First-principles data

We ran PET-OMat-S (machine-learned potential) on monoclinic IrCoSi2 (#4) and found that its volume of the conventional unit cell (Z = 2) is 98.53 Å³.

When orthorhombic WRuIr2O8 (#35) is calculated with DFT-LDA, the volume of the conventional unit cell (Z = 2) is 251.5 Å³.

We ran r²SCAN on tetragonal Ca3Ni4B4N3 (#139) and found that its volume of the conventional unit cell (Z = 2) is 311.4 Å³.

We ran GGA-PBEsol on tetragonal Ba4GeP (#123) and found that its volume of the conventional unit cell (Z = 1) is 229.1 Å³.